Calculated properties

crystal; space group; functional; remark; net moment [μB/formula unit]
thulium vanadate; I4_1/amd; PBEsol+SOC; other calculations of this phase find no net moment; 1.81
ZrCoRu2C; P4/mmm; r2SCAN meta-GGA; -; 1.16